Computed values

crystal	space group	method	result
BiSn2Cl7	C2/c, No. 15	r2SCAN+rVV10	volume of the conventional unit cell (Z = 4) 1117 Å³
HfNi9Al2	P4/mmm, No. 123	r²SCAN	volume of the unit cell (Z = 1) 138.0 Å³
Er2OS2	P21/c, No. 14	r²SCAN	unit cell volume 372.0 Å³; number of atoms in the cell 20
HfTiN	P2/m, No. 10	SevenNet-l3i5 (machine-learned potential)	unit-cell volume (Z = 2) 85.46 Å³; volume per atom 14.24 Å³
BaBiO2Cl	Cmcm, No. 63	r²SCAN	unit cell volume 441.8 Å³; number of formula units Z 4
ordered GaP0.5As0.5	Cm, No. 8	PET-OMat-S (machine-learned potential)	cell volume (24 atoms) 535.1 Å³; volume per atom 22.29 Å³
ordered In0.6Al0.4P	R-3m, No. 166	MS1	unit cell volume (hexagonal axes) 565.9 Å³; number of atoms in the cell 30
Ge2BrF3	P-3m1, No. 164	r2SCAN+rVV10	unit cell volume (6 atoms) 110.9 Å³
AuBrF	Imma, No. 74	r2SCAN+rVV10	unit cell volume 286.3 Å³; number of atoms in the cell 12
matlockite-type BaFI	P4/nmm	SevenNet-l3i5 (machine-learned potential)	cell volume 183.3 Å³; number of atoms in the cell 6
monoclinic ZrO2	P21/c, No. 14	rigid-ion Morse (force field)	volume of the unit cell 141.6 Å³; number of formula units Z 4
Gd2Co7-type Pr2Ni7	-	r²SCAN	cell volume V (hexagonal axes, 54 atoms) 787.9 Å³
Ba3V2O8	R-3m, No. 166	vdW-DF3-opt1	unit cell volume (hexagonal axes, Z = 3) 610.5 Å³; volume per atom 15.65 Å³
Ag3Mn3VSe8	R-3m, No. 166	GGA-PBEsol	cell volume V (hexagonal axes) 890.5 Å³; number of atoms in the cell 45
HfWC2	P-3m1	SevenNet-l3i5 (machine-learned potential)	unit-cell volume (4 atoms) 47.32 Å³; volume per atom 11.83 Å³
ordered In0.2Al0.8P0.8Sb0.2	R3m, No. 160	GGA-PBEsol	conventional cell volume (hexagonal axes, 30 atoms) 689.8 Å³